NaLiY2F8 (Cmcm); DFT-r2SCAN (remark: has imaginary modes); electronic permittivity: 2.21; refractive index: 1.49; birefringence: 0.002; reflectance below the gap: 0.038; electronic polarisability: 10.4 Å³ per formula unit; highest polar longitudinal frequency: 585 cm-1
CuAlGeS4 (I-4); DFT-HSE06; electronic permittivity: 5.57; refractive index: 2.36; birefringence: 0.064; reflectance below the gap: 0.164; electronic polarisability: 20.6 Å³ per formula unit
Sr$_{4}$CoSbO$_{8}$ (Cmmm, orthorhombic); r2SCAN+U and HSE06 (remark: has imaginary modes); electronic permittivity: 3.85; ionic permittivity: 15.7; refractive index: 1.96; birefringence: 0.108; reflectance below the gap: 0.106; electronic polarisability: 22.9 Å³ per formula unit
Na2Pd3O4 (Immm); DFT-HSE06; electronic permittivity: 5.76; refractive index: 2.40; birefringence: 0.596; reflectance below the gap: 0.170; electronic polarisability: 16.1 Å³ per formula unit
MgPtF$_{6}$ (R$\bar{3}$, rhombohedral); DFT-HSE06; electronic permittivity: 2.44; refractive index: 1.56; birefringence: 0.012; reflectance below the gap: 0.048; electronic polarisability: 7.60 Å³ per formula unit
C2H4Cl2Pt (P-1); r2SCAN and r2SCAN+rVV10; electronic permittivity: 3.41; ionic permittivity: 0.42; refractive index: 1.85; birefringence: 0.298; reflectance below the gap: 0.088; electronic polarisability: 12.8 Å³ per formula unit
RbPd$_{2}$F$_{5}$ (Imma, orthorhombic); DFT-HSE06; electronic permittivity: 2.81; refractive index: 1.67; birefringence: 0.078; reflectance below the gap: 0.064; electronic polarisability: 11.7 Å³ per formula unit
rubidium tetrachloroferrate(III) (Pnma); r2SCAN+U+rVV10 and HSE06 (remark: has imaginary modes); electronic permittivity: 2.74; refractive index: 1.66; birefringence: 0.009; reflectance below the gap: 0.061; electronic polarisability: 15.7 Å³ per formula unit; highest polar longitudinal frequency: 418 cm-1
Yb$_{2}$Ge$_{2}$O$_{7}$ pyrochlore; DFT-HSE06; electronic permittivity: 3.94; refractive index: 1.98; birefringence: 0.000; reflectance below the gap: 0.109; electronic polarisability: 14.0 Å³ per formula unit